[GGA-PBEsol] B2NP (Pmn2_1): cell volume V (Z = 2) = 68.37 Å³
[PBEsol+U] Cu2InAlS4 (I-42m): unit cell volume (16 atoms) = 309.7 Å³
[r2SCAN+rVV10] AgCl (F-43m): cell volume (Z = 4) = 209.4 Å³
[PET-OMAD-S (machine-learned potential)] NaAlSi (P-6m2): volume of the unit cell = 69.98 Å³, number of atoms in the cell = 3
[r2SCAN+D3(BJ)] Ca2MoN3 (P-1): cell volume V (Z = 2) = 177.9 Å³, volume per atom = 14.82 Å³
[LDA] Hf3InN4 (Pm-3m): cell volume V (Z = 1) = 92.83 Å³, volume per atom = 11.60 Å³
[r2SCAN+D3(BJ)] Na2BaSrP2 (P-4m2): unit cell volume = 181.7 Å³, number of atoms in the cell = 6, volume per atom = 30.29 Å³
[r²SCAN] Sc2NiRh3 (R-3m): unit cell volume (hexagonal axes, 18 atoms) = 278.1 Å³
[r²SCAN] ScGeO2(BO3) (P-1): unit-cell volume (Z = 2) = 185.0 Å³
[SevenNet-l3i5 (machine-learned potential)] Mg2ZrTiO6 (I4mm): volume of the conventional unit cell = 282.1 Å³, number of atoms in the cell = 20
[r2SCAN+rVV10] PtAlCrSe4 (P3m1): conventional cell volume = 443.1 Å³, number of atoms in the cell = 21
[r²SCAN] eta-manganese(II) nitride: unit cell volume = 105.7 Å³, number of formula units Z = 2
[HSE] CsGaSi7Te12 (R3): unit cell volume (hexagonal axes) = 2882 Å³, number of formula units Z = 3, volume per atom = 45.74 Å³
[GGA-PBEsol] ScInS2 (R-3m): volume of the conventional unit cell (hexagonal axes, 12 atoms) = 258.7 Å³
[GGA-PBEsol] CrCd3 (Pm-3m) (remark: not the ground state): cell volume = 75.70 Å³, number of atoms in the cell = 4, volume per atom = 18.93 Å³
[SevenNet-0 (machine-learned potential)] LaNbO4 (Cmmm): volume of the unit cell = 183.5 Å³, number of formula units Z = 2, volume per atom = 15.29 Å³